DFT results

triclinic C12H6F2N2O2 (P-1) by r²SCAN+rVV10 -> mean C Bader volume 9.3 Å^3, mean H Bader volume 5.7 Å^3, mean O Bader volume 14.1 Å^3, mean N Bader volume 17.6 Å^3, mean F Bader volume 15.3 Å^3
monoclinic V2Sr5N6 (C2/c) by DFT (r2SCAN) -> mean Sr Bader volume 18.8 Å^3, mean V Bader volume 8.8 Å^3, mean N Bader volume 19.0 Å^3
monoclinic C6H18Cl4P2Re (P2_1/c) by r²SCAN+rVV10 -> mean Re Bader volume 14.3 Å^3, mean C Bader volume 12.6 Å^3, mean P Bader volume 10.4 Å^3, mean H Bader volume 6.6 Å^3, mean Cl Bader volume 30.6 Å^3
orthorhombic ZrK7P4 (Pmn2_1) by r²SCAN+rVV10 -> mean K Bader volume 23.3 Å^3, mean Zr Bader volume 16.7 Å^3, mean P Bader volume 47.3 Å^3
trigonal Al2Zn7 (P-31m) by DFT (r2SCAN) -> mean Zn Bader volume 15.2 Å^3, mean Al Bader volume 13.2 Å^3
FePd2Cu5 (Pbam) by DFT (r2SCAN) -> mean Fe Bader volume 10.8 Å^3, mean Pd Bader volume 15.9 Å^3, mean Cu Bader volume 11.5 Å^3
K2TlCrI6 (R-3) by r²SCAN+U+rVV10 -> mean K Bader volume 24.5 Å^3, mean Tl Bader volume 31.8 Å^3, mean Cr Bader volume 11.9 Å^3, mean I Bader volume 51.3 Å^3
hexagonal NbRb3F8 (P6_3mc) by DFT (r2SCAN) -> mean Rb Bader volume 25.0 Å^3, mean Nb Bader volume 8.5 Å^3, mean F Bader volume 15.4 Å^3